Computed values

Formula & Symmetry & Method & Remark & Result & measured \\
\hline
amorphous Ge18S82 & - & r2SCAN+rVV10 & a learned potential made the glass & density 2.361 g/cm³; Young's modulus 10.921 GPa; mean coordination 2.360; mean bond length 2.171 Å; formation energy -0.111 eV/atom & - \\
Sr$_{2}$Y$_{2}$O$_{5}$ & No. 2 & r²SCAN & - & density 4.69 g/cm³; energy above competing phases 100 meV/atom; cohesive energy 6.27 eV/atom & - \\
La$_{7}$In$_{3}$ & No. 71 & r2SCAN+rVV10 & - & density 6.84 g/cm³; energy above competing phases 8 meV/atom; cohesive energy 4.20 eV/atom; states at Fermi level 0.96 per eV per atom & - \\
Li$_{4}$NiCuN$_{2}$ & No. 164 & r²SCAN & - & density 3.47 g/cm³; energy above competing phases 32 meV/atom; cohesive energy 3.41 eV/atom; states at Fermi level 0.23 per eV per atom & - \\
In$_{3}$Ga$_{7}$ & No. 12 & r²SCAN & - & density 6.53 g/cm³ & - \\
NaCa$_{2}$GdFe$_{4}$Ti$_{8}$O$_{24}$ & No. 6 & r2SCAN+U & - & density 4.86 g/cm³; energy above competing phases 50 meV/atom & - \\
In$_{3}$GaSbAs$_{3}$ & No. 38 & r²SCAN & - & density 5.524 g/cm³; mean distance to the nearest neighbour 2.577 Å; lattice constant a 4.326 Å; lattice constant b 8.631 Å; lattice constant c 12.25 Å; mean distance from the Sb site to its 4 nearest neighbours 2.725 Å & - \\
Rb$_{5}$ZnGeBr$_{3}$ & No. 11 & r²SCAN & - & density 3.30 g/cm³; energy above competing phases 38 meV/atom; cohesive energy 2.54 eV/atom & - \\
Sc$_{4}$TaN$_{5}$ & No. 71 & r²SCAN & - & density 6.47 g/cm³; energy above competing phases 37 meV/atom; cohesive energy 6.83 eV/atom; states at Fermi level 0.17 per eV per atom & - \\
Na$_{4}$BrCl$_{3}$ & No. 221 & PBEsol & - & density 2.493 g/cm³; mean distance to the nearest neighbour 2.851 Å; lattice constant a 5.701 Å; mean distance from Cl to its 6 nearest neighbours 2.851 Å; mean distance from Br to its 6 nearest neighbours 2.851 Å & - \\
TaSi3Ge4 & P-43m & r²SCAN & - & density 5.102 g/cm³; mean distance to the nearest neighbour 2.439 Å; lattice constant a 5.655 Å; mean distance from Si to its 4 nearest neighbours 2.428 Å; mean distance from Ta to its 4 nearest neighbours 2.514 Å & - \\
SrMnFe4O8 & P-31m & r2SCAN+U & - & density 4.59 g/cm³ & - \\
TiV$_{2}$O$_{4}$ & No. 74 & r2SCAN+U & - & density 4.53 g/cm³; energy above competing phases 31 meV/atom & - \\
amorphous Hf40Y23Al21Zr16 oxynitride with 7% N & - & r2SCAN+rVV10 & a learned potential made the glass & density 6.84 g/cm³ & - \\
Hf5TiC5 & C2/m & r²SCAN & - & density 11.46 g/cm³; energy above competing phases 94 meV/atom; cohesive energy 7.72 eV/atom; states at Fermi level 0.29 per eV per atom & - \\
amorphous Si20Se40Te40 & - & a learned potential & - & density 4.188 g/cm³; number density 28.58 atoms/nm³; mean coordination 2.455 & - \\
K$_{2}$Mn$_{3}$Po$_{4}$ & No. 72 & r2SCAN+rVV10 & - & density 5.92 g/cm³; energy above competing phases -45 meV/atom; cohesive energy 3.10 eV/atom & - \\
a-Si$_{0.55}$La$_{0.3}$Ti$_{0.1}$B$_{0.05}$O$_{1.825}$ & - & r2SCAN+rVV10 & a learned potential made the glass & density 3.83 g/cm³ & - \\
AgLa$_{2}$Y & No. 99 & r²SCAN & - & density 6.359 g/cm³; mean distance to the nearest neighbour 3.304 Å; lattice constant a 3.711 Å; mean distance from the Ag site to its 12 nearest neighbours 3.378 Å & - \\
Ca$_{3}$Be$_{2}$Si$_{4}$ & No. 12 & r²SCAN & - & density 2.39 g/cm³; energy above competing phases -18 meV/atom; cohesive energy 4.09 eV/atom; states at Fermi level 0.26 per eV per atom & - \\
Y$_{2}$SnF$_{8}$ & No. 12 & r²SCAN & elastically unstable & density 5.10 g/cm³ & - \\
Hf2Zr4Ga3N3 & P1 & r²SCAN & - & density 8.466 g/cm³; mean distance to the nearest neighbour 2.401 Å; lattice constant a 5.595 Å; lattice constant b 5.597 Å; lattice constant c 7.281 Å; mean distance from Hf to its 3 nearest neighbours 2.230 Å & - \\
Y$_{4}$In$_{2}$O & No. 139 & r²SCAN & - & density 5.66 g/cm³; energy above competing phases 49 meV/atom; cohesive energy 4.74 eV/atom; states at Fermi level 0.17 per eV per atom & - \\
a-Si$_{0.58}$B$_{0.3}$Ba$_{0.12}$O$_{1.73}$ & - & r2SCAN+rVV10 & a learned potential made the glass & density 2.710 g/cm³; Young's modulus 50.8 GPa; mean coordination of the cations 4.15; mean bond length 1.838 Å; formation energy -2.90 eV/atom & - \\
a-Ga$_{0.25}$Ge$_{0.14}$Se$_{0.61}$ & - & r2SCAN+rVV10 & a learned potential made the glass & density 4.68 g/cm³ & - \\
Zn$_{4}$TeSe$_{3}$ & No. 215 & r²SCAN & - & density 5.38 g/cm³; energy above competing phases 20 meV/atom & - \\
a-Y$_{0.9}$Al$_{0.1}$O$_{1.5}$ & - & r2SCAN+rVV10 & a learned potential made the glass & density 4.942 g/cm³; Young's modulus 115 GPa; mean coordination of the cations 5.89; mean bond length 2.248 Å; formation energy -3.76 eV/atom & - \\
GdFeNi & No. 74 & r²SCAN & - & density 9.26 g/cm³; energy above competing phases 65 meV/atom; cohesive energy 4.59 eV/atom; states at Fermi level 0.71 per eV per atom & - \\
CsHgBi & Cmcm & r²SCAN & - & density 6.28 g/cm³; energy above competing phases 69 meV/atom; cohesive energy 1.49 eV/atom & - \\
Li$_{2}$SnF$_{6}$ & No. 162 & r2SCAN+rVV10 & - & density 3.83 g/cm³; energy above competing phases 113 meV/atom; cohesive energy 4.23 eV/atom & - \\
SrY2O4 & Pnma & r²SCAN & - & density 5.35 g/cm³; energy above competing phases -11 meV/atom; cohesive energy 6.68 eV/atom & density 5.28 g/cm³ (polycrystal, 298 K, 98.8% dense, geometric measurement) \\
amorphous Co51Fe29B20 & - & r²SCAN & a learned potential made the glass & density 7.96 g/cm³ & - \\